Computed values

sillimanite (Al2SiO5), silicon-site phosphorus, at the chemical potential limit most favorable to the defect / r2SCAN with HSE06 band edges / formation energy with Fermi level in mid gap: 0.34 eV
TiCu2Te3 (C2/m), tellurium-site nitrogen, Wyckoff 4i, x = 0.09, y = 0, z = 0.83, growth conditions giving the defect its lowest formation energy / r2SCAN with HSE06 band edges / formation energy with Fermi level in mid gap: 1.86 eV